Computed values

| Compound | Space group | Functional | Valence split off energy [eV] | Valence spin splitting [meV] | Valence spin splitting coefficient α [eV Å] | Conduction spin splitting [meV] |
|---|---|---|---|---|---|---|
| LaY2ScSe6 | R3 | r2SCAN + SOC | 0.40 | 0.00 | 0.09 | 2 |